First-principles data

YTaO4 in P-4m2, tetragonal / r2SCAN / volume of the conventional unit cell: 68.55 Å³ / number of atoms in the cell: 6
InB3P4 in P3m1 / rev-vdW-DF2 / unit cell volume (8 atoms): 119.3 Å³ / volume per atom: 14.91 Å³
Hg2SnGeSb3P in P1 / MACE-MPA-0 (machine-learned potential) / unit cell volume: 251.9 Å³ / number of atoms in the cell: 8 / volume per atom: 31.49 Å³
IrSbTe in Pmn2_1, orthorhombic / PBEsol / unit cell volume (6 atoms): 136.8 Å³
Fe2Ga2Si in C2/m / HSE06 (remark: doubtful: the cells may be in different spin or electronic states, so their differences needn't come from the stated change) / volume of the unit cell: 127.4 Å³ / number of formula units Z: 2
Ti4Ir7Co in C2/m / MACE-MPA-0 (machine-learned potential) / volume of the unit cell: 371.5 Å³ / number of atoms in the cell: 24
VMo2O6 in P4_2/mnm, tetragonal / r2SCAN+U / unit cell volume: 197.5 Å³ / number of formula units Z: 2
Na2O in Pnma, orthorhombic / PBEsol / unit-cell volume: 158.3 Å³ / number of atoms in the cell: 12
Na2MnSnI6 in R3, rhombohedral / r2SCAN / unit cell volume (hexagonal axes): 1121 Å³ / number of formula units Z: 3
Pt2SnO6 in C2/m, monoclinic / HSE06 / cell volume V (18 atoms): 211.0 Å³
PbLu2O2 in I4/mmm, tetragonal / r2SCAN+rVV10 / volume of the conventional unit cell (Z = 2): 190.3 Å³
Sb2SeSI2 in Pmn2_1, orthorhombic / SevenNet-0+D3(BJ) (machine-learned potential) / cell volume: 385.2 Å³ / number of atoms in the cell: 12 / volume per atom: 32.10 Å³
YSc4N5 in I4/m / PBEsol / volume of the conventional unit cell: 236.8 Å³ / number of formula units Z: 2 / volume per atom: 11.84 Å³
EuCO3 in Pmmn, orthorhombic / r2SCAN+rVV10 / cell volume V: 112.2 Å³ / number of formula units Z: 2
Cd2ScIn3O8 in R-3m, rhombohedral / LDA / conventional cell volume (hexagonal axes): 558.9 Å³ / number of atoms in the cell: 42
NaCeP2Se6 in P21/c / r2SCAN0 / volume of the conventional unit cell (Z = 4): 1043 Å³
C6H12N2Te4 in P-1, triclinic / PBEsol+D3(BJ) / unit cell volume: 295.3 Å³ / number of atoms in the cell: 24
Ti4Au4AlIn3 in Imm2, orthorhombic / SG4 / volume of the unit cell: 420.6 Å³ / number of formula units Z: 2
ordered Ga0.2Al0.8N in Imm2, orthorhombic / r2SCAN+D4 / conventional cell volume (20 atoms): 210.5 Å³ / volume per atom: 10.52 Å³
CrNi4 in I4/m, tetragonal / BLYP / cell volume V (Z = 2): 113.8 Å³
HfRh4In2Si in P4/mmm, tetragonal / r2SCAN / cell volume V (8 atoms): 125.1 Å³
Pb2Si11C in Imm2 / PBEsol / conventional cell volume: 574.2 Å³ / number of atoms in the cell: 28 / volume per atom: 20.51 Å³
CoP2 in P21/c / rev-vdW-DF2 / unit cell volume (12 atoms): 156.2 Å³
BaCoAtO6 in P312 / r2SCAN+U / volume of the conventional unit cell: 136.2 Å³ / number of atoms in the cell: 9
Y3ThP4 in I4/mmm, tetragonal / r2SCAN / unit cell volume (16 atoms): 377.6 Å³
GdYH3 in Fd-3m / r2SCAN / cell volume: 1148 Å³ / number of formula units Z: 16
LaIr2Al2 in I4/mmm, tetragonal / PBEsol / cell volume: 186.2 Å³ / number of atoms in the cell: 10 / volume per atom: 18.62 Å³
BaAg2SiS4 in I-42m, tetragonal / r2SCAN / unit cell volume (16 atoms): 369.1 Å³
Mo6AgNi in Pm-3, cubic / rev-vdW-DF2 / unit cell volume: 120.8 Å³ / number of formula units Z: 1
hexagonal ZrO / mBEEF / conventional cell volume: 76.95 Å³ / number of atoms in the cell: 6
Ti3Nb2Al2 in R-3m, rhombohedral / r2SCAN / volume of the unit cell (hexagonal axes): 356.0 Å³ / number of formula units Z: 3
Sc5AlN6 in C2/m, monoclinic / PET-MAD-S 1.6+D3(BJ) (machine-learned potential) / unit cell volume: 255.8 Å³ / number of atoms in the cell: 24